Calculated properties

Formula  Space group  Case  Method  Remark  Result
Fe5Sn  P-3m1, no. 164  -  PET-OMat-S (machine-learned potential)  -  lowest q = 0 optical phonon frequency ν_opt (minus sign if imaginary) 134.4 cm⁻¹
Mo2InSn3  Fmm2, no. 42  -  BEEF-vdW  -  V/N 21.6 Å3/atom
Hf3Nb2Ge3  P63/mcm, no. 193  -  DFT-r2SCAN  -  interband imaginary permittivity ε″ at 0.5 eV 50; interband imaginary permittivity ε″ at 0.75 eV 34; interband imaginary permittivity ε″ at 1 eV 23; interband imaginary permittivity ε″ at 1.25 eV 24; interband imaginary permittivity ε″ at 1.5 eV 25; interband imaginary permittivity ε″ at 2 eV 24
Hf2MoPd  P4/mmm, no. 123  -  DFT (LDA)  without LO-TO splitting  highest phonon wavenumber at q = 0 (without LO–TO splitting) 208 cm⁻¹
LaAgSi  Immm  -  DFT-r2SCAN  -  interband imaginary permittivity ε″ at 3 eV 8.6; interband imaginary permittivity ε″ at 5 eV 7.0
L12 titanium trialuminide  -  dilute Te impurity  DFT-r2SCAN  it replaces Ti  dissolution energy at saturation 3.26 eV; solute relaxation volume 14.7 Å³ per solute atom; strongest solute–vacancy binding energy among neighboring sites -0.42 eV
B2 ScMg  Pm-3m, no. 221  -  DFT-r2SCAN  -  d ln μ/d ln V of the magnetic moment μ 1.18; K 51.8 GPa
Hf2Ni2P3  C2/m, no. 12  -  DFT-r2SCAN  -  mean Bader effective charge QB of Hf 1.78 e; mean Bader effective charge QB of Ni -0.01 e; mean Bader effective charge QB of P -1.18 e
TiAuZnAl  Pmmm, no. 47  -  DFT-r2SCAN  metallic, and in good metals electrons carry most of the heat  Pugh's ductility index (B/G) 1.99; P-wave velocity VP 4.89 km s⁻¹; vt 2.68 km s⁻¹; Debye sound velocity vD 2.99 km s⁻¹; TD 356 K; minimum lattice thermal conductivity 0.91 W/mK
Cr4AgZnSe8  F-43m  -  PET-OMat-S (machine-learned potential)  -  bulk modulus B0 69 GPa
Ca3HfZr2N6  C2/m, no. 12  p-type conduction  HSE06+SOC  -  300 K Seebeck coefficient when doped to 1e+18 carriers per cubic centimeter 431 uV/K; 300 K Seebeck coefficient when doped to 1e+19 carriers per cubic centimeter 247 uV/K; 300 K Seebeck coefficient when doped to 1e+20 carriers per cubic centimeter 107 uV/K; 300 K Seebeck coefficient when doped to 1e+21 carriers per cubic centimeter 35 uV/K
LaNi2In  Pmma  -  DFT-r2SCAN  -  plasma frequency along the a axis 3.7 eV; b-axis plasma energy 3.8 eV; ωp (E ∥ c) 3.3 eV
Tl3Sr2UTe6  C2/m, no. 12  -  r2SCAN+rVV10  -  elastic tensor component C11 49.9 GPa; elastic tensor component C12 15.3 GPa; elastic tensor component C13 22.5 GPa; elastic tensor component C22 48.4 GPa; elastic tensor component C23 20.3 GPa; elastic tensor component C33 45.4 GPa
LaMg3Zn  P21/m, no. 11  -  DFT-r2SCAN  -  bare Drude plasma energy 3.10 eV; lowest of the three principal unscreened plasma energies 2.53 eV; lowest plasmon energy ħω_pl 11.09 eV; plasmonic FOM (−Re ε/Im ε) at 633 nm 0.60; solar absorptance αs (opaque) 31 %; visible light transmittance of a 10 nm film 24 %
K4P2S6·4H2O  P21/c, no. 14  -  DFT-r2SCAN  -  high-frequency dielectric constant 3.20; lattice contribution to the static dielectric constant 3.45; real part of the refractive index 1.79; birefringence 0.030; sub-gap reflectivity R 0.080; electronic polarizability 41.0 Å³ per formula unit
MgIrSb  Pnma, no. 62  -  DFT-r2SCAN  -  R at λ = 450 nm 45 %; R at λ = 550 nm 44 %; R at λ = 633 nm 44 %; R at λ = 650 nm 47 %
Cr4Rh3Ir2  C2/m, no. 12  -  DFT-r2SCAN  -  Cr spin moment magnitude (with SOC) 2.74 Bohr magnetons
Sc4Mn4Si3Ge  Pm  -  DFT-HSE06  -  magnetic moment per atom 1.25 Bohr magnetons per atom
HfZr5Ru4  P4/mmm, no. 123  -  DFT-r2SCAN  -  DOS(EF) (with SOC) 0.44 per eV per atom; atomization energy per atom with SOC 6.40 eV/atom
Na2SrTa2O7  I4/mmm, no. 139  -  DFT-r2SCAN  -  electric field gradient Vzz at Na -1.14 ×10²¹ V/m²; (Vxx − Vyy)/Vzz at the Na site 0.00; magnitude of CQ(Na) 2.87 MHz; highest nuclear quadrupole resonance frequency of sodium 1.43 MHz; electric field gradient Vzz at Sr 1.62 ×10²¹ V/m²; (Vxx − Vyy)/Vzz at the Sr site 0.00
Sr8SbP4  C2/m, no. 12  -  r2SCAN+rVV10  -  DOS(EF) (with SOC) 0.12 per eV per atom
Pd7Sb  Fm-3m  -  HSEsol  -  lowest q = 0 optical phonon frequency ν_opt (minus sign if imaginary) 20.44 cm⁻¹
magnesium chloride diammoniate (Mg(NH3)2Cl2)  C2/m, no. 12  -  r2SCAN+rVV10  -  electron effective mass along the b axis 0.41 m₀; electron effective mass at 4° from the a axis 0.42 m₀; electron effective mass at 4° from the normal to the ab plane 0.43 m₀
Mg14MnVO16  Pmmm, no. 47  -  DFT-HSE06  -  calculated electronic band gap 2.98 eV
Li2MgSnS4  I-4, no. 82  -  DFT-r2SCAN  -  electric field gradient Vzz at Mg -0.079 ×10²¹ V/m²; (Vxx − Vyy)/Vzz at the Mg site 0.00; magnitude of CQ(Mg) 0.382 MHz; highest nuclear quadrupole resonance frequency of magnesium 0.115 MHz; electric field gradient Vzz at Sn -0.193 ×10²¹ V/m²; (Vxx − Vyy)/Vzz at the Sn site 0.00
baddeleyite-type hafnium oxide  -  nearest-neighbor Sc_Hf–Lu_Hf pair  DFT-HSE06  -  total spin moment for q = 0 0 Bohr magnetons; total spin moment for q = -2 0 Bohr magnetons
Rb2ZnGeTe4  C2/c, no. 15  -  r2SCAN+rVV10  -  E_f -0.71 eV/atom
Ba5Si8O21  C2/c, no. 15  v_O, 8f position, fractional coordinates 0.2, 0.39, 0.65, synthesis conditions most favouring the defect  r2SCAN with HSE06 band edges  further charges may be stable; The perfect crystal gains by a distortion that a defect or a carrier set off in another calculation, so it is probably unstable at 0 K, and these numbers are for the undistorted form  ΔEf(q = +2) with the Fermi energy at the VBM -2.94 eV; ΔEf(q = +1) with the Fermi energy at the VBM -0.89 eV; ΔEf(q = 0) with the Fermi energy at the VBM 0.84 eV
CaCu2In9  I41/amd  -  DFT-r2SCAN  -  DOS at EF 0.33 per eV per atom
Zr5Sb3As  P63/mcm, no. 193  -  PBEsol+SOC  -  ħω_ph at 50% of cumulative ρ(77 K) 14 meV
AuGeSb  F-43m  +3% uniaxial strain along [110], other dimensions held  DFT-PBEsol  -  power reflection coefficient at 589 nm 67.36 %; n at 589 nm 2.891; optical constant k at λ = 589 nm 4.504; n at 193 nm 0.728; optical constant k at λ = 193 nm 2.268
NaCoH4  Cmcm, no. 63  -  DFT-r2SCAN  -  volumetric mass density 3.00 g/cm3; formation energy ΔEcp relative to the most competing phases 92 meV/atom; atomisation energy per atom 2.60 eV/atom